First-principles data

Task: estimate the r²SCAN+U result for monoclinic Ca2WMoO6 (P2_1/c, #14).
Answer: compression modulus 175 GPa

Q: What does r²SCAN give for orthorhombic CaZnGa2 (Cmcm, #63)?
A: The orbital-resolved DOS at EF for Ca 3d (eV⁻¹ per Ca atom) is 0.38, the orbital-resolved DOS at EF for Zn 3d (eV⁻¹ per Zn atom) is 0.014, the orbital-resolved DOS at EF for Ga 4s (eV⁻¹ per Ga atom) is 0.070 and the orbital-resolved DOS at EF for Ga 4p (eV⁻¹ per Ga atom) is 0.31.

Q: What does r²SCAN give for orthorhombic DyFe6Ga6 (Immm, #71) (remark: 4f levels left out)?
A: The calculated electronic band gap is 0.00 eV.

Q: What does r²SCAN give for CaAgZnGe2 (I-4m2)?
A: The modulus of rigidity is 35.0 GPa, the E is 90.0 GPa, the Poisson's ratio is 0.29, the crystal density is 6.03 g/cm³, the hydrostatic bulk modulus is 70.4 GPa and the universal anisotropy factor AU is 0.40.

Task: estimate the r²SCAN result for cubic CaIn2O4 (Fd-3m, #227) (temperature: 300).
Answer: r2SCAN BTE lattice thermal conductivity along c at 300 K 14.62 W m⁻¹ K⁻¹

Task: estimate the r²SCAN result for a neutral P-on-As antisite in InB3P2As2 (Amm2) (72-atom cell).
Answer: mean outward displacement of first-shell atoms from the defect site -0.085 Å and largest displacement magnitude among host-lattice atoms 0.090 Å

Task: estimate the r²SCAN result for trigonal AgSeF6 (P312, #149).
Answer: product of resistivity and electron mean free path along the least favourable axis 43.8 ×10⁻¹⁶ Ω m²

Task: estimate the r²SCAN result for tetragonal WAl (P4/nmm, #129).
Answer: Im ε_inter at ħω = 3 eV 22 and Im ε_inter at ħω = 5 eV 22

Q: What does r²SCAN give for monoclinic La4Ga2P (C2/m, #12)?
A: The density of states at the Fermi level is 0.78 per eV per atom.

Q: What does r²SCAN give for hexagonal Zr2TaZn6 (P6/mmm, #191)?
A: The volume per atom is 16.2 Å³ per atom.

Q: What does r²SCAN+rVV10 give for monoclinic CeMgCl6 (C2/m, #12)?
A: The average QTAIM atomic volume of Ce is 17.7 Å^3, the average QTAIM atomic volume of Mg is 5.5 Å^3 and the average QTAIM atomic volume of Cl is 31.3 Å^3.

Task: estimate the r²SCAN result for orthorhombic TiIr2O6 (Pmn2_1, #31).
Answer: calculated electronic band gap 0.00 eV

Q: What does r²SCAN give for the neutral Nb vacancy in monoclinic InNbO4 (C2/m, #12) (Nb-rich)?
A: The formation enthalpy is 14.37 eV.

Task: estimate the r²SCAN+rVV10 result for tetragonal In3I2Cl (I4/mmm, #139).
Answer: energy above the convex hull 97 meV per atom, energy of cohesion 2.61 eV atom⁻¹, crystal density 4.65 g/cm³ and heat of formation with spin-orbit effects included -0.574 eV atom⁻¹

Task: estimate the r²SCAN result for rhombohedral LaMgPdCu (R3m, #160).
Answer: width of the hyperbolic region 0.00 eV and average imaginary part of the interband relative permittivity (800–2500 nm) 27

Task: estimate the r²SCAN+rVV10 result for Fm-3m CoSi2(111) on Pm-3m ScPd3(111).
Answer: work of separation W_sep 3.49 J m-2, shortest nearest-neighbor distance across the interface 2.26 Å and work function difference (CoSi2 minus ScPd3) 0.71 eV

Q: What does r²SCAN give for EuZn13 (Fm-3c)?
A: The Im ε_inter at ħω = 3 eV is 22 and the Im ε_inter at ħω = 5 eV is 3.9.

Task: estimate the r²SCAN result for orthorhombic La4AuN2 (Cmcm, #63).
Answer: average Bader charge of La 1.39 e, average Bader charge of Au -1.91 e and average Bader charge of N -1.82 e

Q: What does r²SCAN give for orthorhombic Sc2NiS (Cmcm, #63) (remark: metallic, and in good metals electrons carry most of the heat)?
A: The ratio of bulk to shear moduli (K/G) is 2.17, the speed of longitudinal sound waves is 6.21 km s⁻¹, the transverse elastic wave velocity vt is 3.32 km s⁻¹, the average sound velocity is 3.71 km s⁻¹, the T_Debye is 428 K and the κ_min is 1.1 W m⁻¹ K⁻¹.

Q: What does r²SCAN+rVV10 and r²SCAN give for monoclinic TlTbP2Se6 (P2_1, #4)?
A: The elastic tensor component C44 is 21.5 GPa, the elastic tensor component C55 is 13.4 GPa, the elastic tensor component C66 is 19.0 GPa, the elastic tensor component C15 is 0.7 GPa, the elastic tensor component C25 is 2.3 GPa and the elastic tensor component C35 is 2.8 GPa.

Task: estimate the HSE06 + SOC result for electrons in SrNbVO6 (P3) (remark: The electrons are so heavy that they may hop rather than move in bands, which the calculation assumes).
Answer: Seebeck coefficient (1e+18 cm⁻³ doping, 600 K) -854 uV/K, Seebeck coefficient (1e+19 cm⁻³ doping, 600 K) -656 uV/K, Seebeck coefficient (1e+20 cm⁻³ doping, 600 K) -457 uV/K and Seebeck coefficient (1e+21 cm⁻³ doping, 600 K) -259 uV/K

Q: What does r²SCAN give for monoclinic Na3Sc2InS6 (C2/m, #12)?
A: The Vzz(Sc) is 0.23 ×10²¹ V/m², the EFG asymmetry parameter η at the Sc site is 0.10, the magnitude of the Sc quadrupole coupling constant is 1.22 MHz, the frequency of the uppermost Sc NQR line is 0.261 MHz, the Vzz(In) is 0.34 ×10²¹ V/m² and the EFG asymmetry parameter η at the In site is 0.18.

Q: What does HSE06 + SOC give for electrons in Cs2S2O8 (P21/c) (remark: The electrons are so heavy that they may hop rather than move in bands, which the calculation assumes)?
A: The peak τ-scaled power factor σS²/τ at 300 K is 3.4 ×10¹⁰ W/(m K² s), the peak τ-scaled power factor σS²/τ at 600 K is 2.1 ×10¹⁰ W/(m K² s) and the peak τ-scaled power factor σS²/τ at 900 K is 1.5 ×10¹⁰ W/(m K² s).

Task: estimate the r²SCAN+rVV10 shifted to the HSE06 gap result for monoclinic Na2Sr3ThS6 (C2/m, #12).
Answer: threshold energy for direct absorption of 1 per micrometer 3.95 eV, calculated energy difference ΔE (absorption onset minus band gap) 0.41 eV, threshold energy for direct absorption of 10 per micrometer 4.15 eV, direct absorption coefficient at 589 nm 0.00 per μm and maximum theoretical PV efficiency for a 0.5-micrometer-thick absorber (direct absorption only) 0.1 %

Q: What does optB88-vdW give for cubic LiZrPtGa (F-43m, #216) (+4.5% biaxial strain in the (001) plane)?
A: The strain energy per atom is 28.05 meV per atom and the mean in-plane normal stress in the tension-positive convention is 6.271 GPa.

Task: estimate the r²SCAN+U result for tetragonal K2NiF4 (I4/mmm, #139).
Answer: modulus of rigidity 26.7 GPa, E 68.9 GPa, Poisson's ratio 0.29, crystal density 3.37 g/cm³, hydrostatic bulk modulus 54.7 GPa and universal anisotropy factor AU 0.73
In experiments on it, the bulk modulus is 56.3 GPa (powder, 300 K, Murnaghan fit, X-ray diffraction).

Task: estimate the N12 result for tetragonal AgAlSiS4 (I-4, #82).
Answer: volume per atom 21.5 Å³ per atom

Task: estimate the r²SCAN result for orthorhombic FeNi4 (Immm, #71).
Answer: orbital-resolved DOS at EF for Fe 3d (eV⁻¹ per Fe atom) 0.47 and orbital-resolved DOS at EF for Ni 3d (eV⁻¹ per Ni atom) 0.93

Q: What does PET-OMat-S (machine-learned potential) give for La2RhGa (P4/mmm)?
A: The elastic constant C11 is 93.25 GPa, the elastic constant C12 is 56.85 GPa, the elastic constant C13 is 47.90 GPa, the elastic constant C33 is 62.53 GPa and the elastic constant C44 is -5.09 GPa.

Q: What does r²SCAN give for orthorhombic Ca5YPd6 (Cmmm, #65)?
A: The calculated electronic band gap is 0.00 eV.

Q: What does HISS give for orthorhombic Sc2NiRuGa2 (Pmma, #51) (1 + 1 superlattice)?
A: The volume per atom is 15.7 Å³ per atom.

Task: estimate the MACE-MPA-0 (machine-learned potential) result for Pb3Si5 (Cm).
Answer: compression modulus 46 GPa